Simulation summary

Calculations on W₃CrB₄ (tungsten chromium boride) (Imm2, no. 44) with r2SCAN yield an elastic tensor component C44 of 238 GPa, an elastic tensor component C55 of 226 GPa and an elastic tensor component C66 of 262 GPa. Calculations on CsSrMnBr₅ (cesium strontium manganese bromide) (C2/c, no. 15) with r²SCAN+U+rVV10 shifted to the HSE06 gap yield a n(0) of 1.69, an optical permittivity ε_opt of 2.86, a refractive index n (λ = 589 nm) of 1.72, a zero-frequency electronic birefringence Δn(0) of 0.017, a birefringence at 589 nm of 0.019 and a ν_d of 34.